First-principles data

1. BC8 silicon: PW91 unit cell volume (16 atoms) 296.6 Å³, volume per atom 18.54 Å³
2. RhAl₃ [Cmcm]: hybrid DFT (HSE06) unit cell volume 231.4 Å³, number of atoms in the cell 16
3. ordered ScGa₀.₅Al₂.₅ [I4/mmm]: DFT (r2SCAN) unit cell volume (16 atoms) 271.2 Å³, volume per atom 16.95 Å³
4. MgHfZn [I4mm]: DFT (PBEsol) unit cell volume 111.0 Å³, number of atoms in the cell 6
5. orthorhombic perovskite potassium niobate: DFT (PBEsol) unit cell volume 128.3 Å³, number of atoms in the cell 10
6. cadmium cyanamide [C2/m]: DFT (r2SCAN) unit cell volume (8 atoms) 106.5 Å³
7. ordered Ag₂CdSi₀.₅Ge₀.₅S₂Se₂ [Amm2]: hybrid DFT (HSE06) unit cell volume 784.5 Å³, number of atoms in the cell 32
8. Ta4Pt [Fmmm]: DFT (r2SCAN) unit cell volume (Z = 4) 348.1 Å³
9. HfTaC₂ [I4₁/amd]: DFT (r2SCAN) unit cell volume 187.5 Å³, number of atoms in the cell 16, volume per atom 11.72 Å³
10. ScMgH₅ [P4/mmm]: DFT (r2SCAN) unit cell volume 52.43 Å³, number of formula units Z 1
11. Nb5Mn4Ni [P4/mmm]: PET-OMat-S (machine-learned potential) unit cell volume 145.3 Å³, number of formula units Z 1
12. SnTe2S6 [Pa-3]: r²SCAN+rVV10 unit cell volume 1006 Å³, number of atoms in the cell 36